Calculated properties

We ran GGA-PBE on MgBeF$_4$ (Pmn2$_1$) and found that its cell volume V (12 atoms) is 128.0 Å³ and its volume per atom is 10.67 Å³.
We ran PET-OMAD-S (machine-learned potential) on Cd$_2$SnGeO$_6$ (R3) and found that its conventional cell volume (hexagonal axes) is 340.9 Å³ and its number of formula units Z is 3.
We ran r²SCAN on CaAu3 (I4/mmm) and found that its cell volume (Z = 2) is 158.6 Å³.
When KYO$_2$ (R$\bar{3}$m) is calculated with r²SCAN, the unit cell volume (hexagonal axes) is 192.5 Å³ and the number of atoms in the cell is 12.